compound, symmetry, system, theory, remark, computed band gap [eV], observed
TaWCo2, P21/m, -, PBEsol, -, 0.00, -
FeCd2Ag, P4/mmm, +2% biaxial strain in the (001) plane, HSE12s, -, 0.00, -
Ga₃NbZr₄, "I4/mcm, no. 140", -, HSE06, -, 0.00, -
Al₄GaN₅(100) surface, "I-4, no. 82", 10.4 Å film, HSE06, -, 1.89, -
Al₂O₈P₂Sn, "P-3, no. 147", -, HSE06, -, 0.00, -
La8NTe3S3, R-3m, -, HSE06, -, 0.00, -
Br₆GeRbSc(11-20) surface, "P312, no. 149", 7.0 Å film, PBEsol, -, 2.86, -
BiO₄Os, "Pnna, no. 52", -, HSE06, -, 1.58, -
CdCl₆CsGa, "P312, no. 149", -, MS-B86bl, -, 3.96, -
BrCl₂Cs₂Cu₂I, "Amm2, no. 38", +1.5% uniaxial strain along [001], GLLB-SC, -, 3.83, -
Bi₂GaRb₃, "Ibam, no. 72", -, HSE06, -, 0.45, -
Mg3BN3, P4/mmm, -, AM05, -, 0.33, -
Si2BP, I-42d, -, HSE06, -, 0.94, -
Al₂GaInSb₄, "P-4m2, no. 115", at 1 GPa, HSE06, -, 1.19, -
AgGeNbO₅, "C2/c, no. 15", -, r²SCAN, -, 2.11, -
Co₂CrMnZr₂, "Cmcm, no. 63", -1.5% biaxial strain in the (100) plane, HSEsol, -, 0.00, -
C₇H₅IO₂, "P2₁, no. 4", at 1.5 GPa, LDA, -, 1.95, -
Gd(SH)2Br, P21/m, -, HSE06, -, 3.05, -
HKO₇Se₂V, "P2₁/m, no. 11", -, HSE06, -, 3.70, -
In3AlP2As2, P3m1, -1.5% uniaxial strain along [1-100], HSE06, -, 1.07, -
CdHgS₂(100) surface, "Pna2₁, no. 33", 10.8 Å film, HSE06, -, 1.81, -
Ba4SrHf5O15, R-3m, -, HSE06, -, 5.21, -
IrO₄Tl₄, "C2/m, no. 12", -, vdW-DF-C09, -, 0.00, -
C₅H₅NS, "P2₁/c, no. 14", -, HSE06, -, 3.26, -
PtSe₂, "P-3m1, no. 164", -, HSE06, it relaxed far from the starting structure, 1.47, "PtSe2 (1T, P-3m1): band gap 0.62 eV (film, bilayer, scanning tunneling spectroscopy)"
B₄CrCuNb₄, "P4/m, no. 83", -, PBEsol+DMFT, -, 0.00, -
SeTe₅Ti₃, "P31m, no. 157", -, LDA, -, 0.00, -
Mo₅W₄Zr(110) surface, "P4/mmm, no. 123", 8.9 Å film, HSE06, -, 0.00, -
Cl₃Ti, "R-3, no. 148", at 3 GPa, HSE06+D3(BJ), doubtful, 2.22, -
CdO₄Sn₃, "Amm2, no. 38", -, LDA, -, 0.00, -
Ga₄GeNb₄O₄₈Sb₄Sc₄Ti₇, "Cm, no. 8", -, r²SCAN, -, 2.73, -
Al₃As₅In₃Sb, "P3m1, no. 156", -, LAK, -, 0.23, -